KSrSb (#189) by r²SCAN → unit cell volume 354.9 Å³, number of formula units Z 3
ScCuRhSi₂ (#22) by BEEF-vdW → cell volume (Z = 4) 305.1 Å³, volume per atom 15.26 Å³